Simulation summary

Q: What does VASP (PBEsol with hybrid band edges) give for zinc-doped GaSb containing 40 mol% AlSb, with a dopant concentration of 10^20.52 cm⁻³, after growth in 10^−3 bar of hydrogen at 700 °C and anion share 0.6 followed by annealing at 350 °C (remark: in holes, at the solubility limit)?
A: The log₁₀ of the upper limit on doping in cm⁻³ is 20.13.

Task: estimate the DFT (LDA) result for neutral interstitial Cl in tetragonal CaFCl (space group P4/nmm) (in-plane strain: +0.75% biaxial, plane: (001), cell size: 24 atoms, μ_i = μ_i(pure element)).
Answer: ΔE_f 3.03 eV